[r²SCAN] CaRhAs in I4/mmm, tetragonal: mean Ca Bader volume = 13.8 Å³, mean Rh Bader volume = 17.8 Å³, mean As Bader volume = 27.2 Å³
[r²SCAN+U] Tl2CeInCl6 in P21/c, monoclinic: mean Tl Bader volume = 33.0 Å³, mean Ce Bader volume = 20.0 Å³, mean In Bader volume = 31.4 Å³, mean Cl Bader volume = 34.8 Å³
[r²SCAN] SrGaSi in P-6m2, hexagonal: mean Sr Bader volume = 20.0 Å³, mean Ga Bader volume = 24.1 Å³, mean Si Bader volume = 27.5 Å³
[r²SCAN] TaNbMoFe in F-43m, cubic: mean Ta Bader volume = 15.5 Å³, mean Nb Bader volume = 14.4 Å³, mean Mo Bader volume = 18.0 Å³, mean Fe Bader volume = 14.3 Å³
[r²SCAN] LaRuPd2Al4 in R-3m, rhombohedral: mean La Bader volume = 25.4 Å³, mean Ru Bader volume = 23.9 Å³, mean Pd Bader volume = 26.7 Å³, mean Al Bader volume = 10.1 Å³
[r²SCAN+rVV10] C8H6BrNO3 in P-1, triclinic: mean C Bader volume = 9.6 Å³, mean H Bader volume = 5.6 Å³, mean O Bader volume = 16.3 Å³, mean N Bader volume = 7.0 Å³, mean Br Bader volume = 33.8 Å³
[r²SCAN] Sc4Hf4Zr in C2/m, monoclinic: mean Sc Bader volume = 16.2 Å³, mean Hf Bader volume = 31.1 Å³, mean Zr Bader volume = 20.8 Å³
[r²SCAN] Ca3HfPt4 in P4/mmm, tetragonal: mean Ca Bader volume = 12.7 Å³, mean Hf Bader volume = 12.6 Å³, mean Pt Bader volume = 28.0 Å³
[r²SCAN] YPt2GaAl in I-4m2, tetragonal: mean Y Bader volume = 15.3 Å³, mean Pt Bader volume = 28.4 Å³, mean Ga Bader volume = 13.9 Å³, mean Al Bader volume = 6.5 Å³
[r²SCAN+U] CoV2O6 in P21/c, monoclinic: mean Co Bader volume = 8.6 Å³, mean V Bader volume = 6.5 Å³, mean O Bader volume = 11.9 Å³
[r²SCAN+rVV10] C14H18Br4GeN2 in C2/m, monoclinic: mean N Bader volume = 12.4 Å³, mean H Bader volume = 6.4 Å³, mean Ge Bader volume = 9.8 Å³, mean C Bader volume = 10.0 Å³, mean Br Bader volume = 35.6 Å³
[r²SCAN+rVV10] NaBaNbS4 in P21/c, monoclinic: mean Na Bader volume = 10.1 Å³, mean Ba Bader volume = 26.4 Å³, mean Nb Bader volume = 14.1 Å³, mean S Bader volume = 33.4 Å³
[r²SCAN] Y2FeRu3 in R-3m, rhombohedral: mean Y Bader volume = 14.5 Å³, mean Fe Bader volume = 14.4 Å³, mean Ru Bader volume = 20.4 Å³
[r²SCAN] ZrV4Ru5 in P4/mmm: mean Zr Bader volume = 14.4 Å³, mean V Bader volume = 9.2 Å³, mean Ru Bader volume = 18.2 Å³
[r²SCAN] LaAg3Au in P21/m: mean La Bader volume = 22.2 Å³, mean Ag Bader volume = 20.3 Å³, mean Au Bader volume = 24.5 Å³
[r²SCAN] PtGeAs in Pbca: mean Pt Bader volume = 19.9 Å³, mean Ge Bader volume = 15.2 Å³, mean As Bader volume = 18.9 Å³
[r²SCAN] AgIn3Sn2S8 in R3m, rhombohedral: mean Ag Bader volume = 23.4 Å³, mean In Bader volume = 15.9 Å³, mean Sn Bader volume = 20.4 Å³, mean S Bader volume = 27.8 Å³
[r²SCAN] Ba2PtZn3Sn4 in P-4m2, tetragonal: mean Ba Bader volume = 27.2 Å³, mean Pt Bader volume = 27.4 Å³, mean Zn Bader volume = 19.5 Å³, mean Sn Bader volume = 28.2 Å³
[r²SCAN] SrCaPd2 in Amm2, orthorhombic: mean Sr Bader volume = 20.0 Å³, mean Ca Bader volume = 15.4 Å³, mean Pd Bader volume = 32.7 Å³
[r²SCAN] Sr2Pt3AlGe4 in P-4m2, tetragonal: mean Sr Bader volume = 17.7 Å³, mean Pt Bader volume = 25.1 Å³, mean Al Bader volume = 10.1 Å³, mean Ge Bader volume = 19.3 Å³
[r²SCAN] CeRhAl4Si2 in P4/mmm, tetragonal: mean Ce Bader volume = 21.1 Å³, mean Rh Bader volume = 36.5 Å³, mean Al Bader volume = 8.0 Å³, mean Si Bader volume = 26.5 Å³
[r²SCAN+rVV10] RbYCuBr5 in C2/c, monoclinic: mean Rb Bader volume = 29.3 Å³, mean Y Bader volume = 14.8 Å³, mean Cu Bader volume = 16.1 Å³, mean Br Bader volume = 39.8 Å³
[r²SCAN] HfNi4Al in F-43m: mean Hf Bader volume = 13.1 Å³, mean Ni Bader volume = 13.1 Å³, mean Al Bader volume = 10.0 Å³
[r²SCAN] YZn3N3 in P63/mmc, hexagonal: mean Y Bader volume = 12.2 Å³, mean Zn Bader volume = 11.1 Å³, mean N Bader volume = 13.6 Å³
[r²SCAN+rVV10] Na2CaSnAs2 in Pmc21: mean Na Bader volume = 10.6 Å³, mean Ca Bader volume = 14.9 Å³, mean Sn Bader volume = 32.7 Å³, mean As Bader volume = 41.0 Å³
[r²SCAN] Ti2PdPtCu2Ga2 in P-4m2, tetragonal: mean Ti Bader volume = 9.7 Å³, mean Pd Bader volume = 18.9 Å³, mean Pt Bader volume = 21.6 Å³, mean Cu Bader volume = 13.4 Å³, mean Ga Bader volume = 13.5 Å³
[r²SCAN] NaP in P212121, orthorhombic: mean Na Bader volume = 10.0 Å³, mean P Bader volume = 32.5 Å³
[r²SCAN] Sr3In2Sn4 in C2/m: mean Sr Bader volume = 21.6 Å³, mean In Bader volume = 29.5 Å³, mean Sn Bader volume = 43.0 Å³
[r²SCAN] V3NiP2 in Pm: mean V Bader volume = 9.9 Å³, mean Ni Bader volume = 10.9 Å³, mean P Bader volume = 15.9 Å³
[r²SCAN] SrHgZn2F8 in I-4: mean Sr Bader volume = 15.7 Å³, mean Hg Bader volume = 16.9 Å³, mean Zn Bader volume = 9.9 Å³, mean F Bader volume = 14.0 Å³
[r²SCAN] Cu3Ag in I4/mmm: mean Cu Bader volume = 12.0 Å³, mean Ag Bader volume = 15.6 Å³
[r²SCAN+U] FrMoF4 in P4/mbm, tetragonal: mean Fr Bader volume = 38.1 Å³, mean Mo Bader volume = 12.9 Å³, mean F Bader volume = 15.4 Å³